First-principles data

diamond cubic Si [Fd-3m], Al on Si's site next to P on Si's site | DFT-r2SCAN | lowest calculated energy vs. the NN pair (charge 0, separation 3.85 Å) 0.54 eV | lowest calculated energy vs. the NN pair (charge 0, separation 4.52 Å) 0.62 eV | lowest calculated energy vs. the NN pair (charge 0, separation 5.45 Å) 0.65 eV
sinoite (disilicon dinitride oxide), antisite O on the N sublattice complexed with antisite O on the N sublattice | DFT-r2SCAN | lowest calculated energy vs. the NN pair (charge +2, separation 3.88 Å) -0.40 eV
monoclinic hafnium dioxide [P2_1/c], Lu on the Hf site complexed with Al on the Hf site | DFT-r2SCAN | lowest calculated energy vs. the NN pair (charge -2, separation 4.54 Å) 0.14 eV
wurtzite gallium(III) nitride, S on the N site complexed with C on the Ga site | DFT-r2SCAN | lowest calculated energy vs. the NN pair (charge +2, separation 3.23 Å) 1.41 eV | lowest calculated energy vs. the NN pair (charge +2, separation 3.73 Å) 1.05 eV | lowest calculated energy vs. the NN pair (charge +2, separation 3.74 Å) 0.94 eV | lowest calculated energy vs. the NN pair (charge +2, separation 4.54 Å) 0.70 eV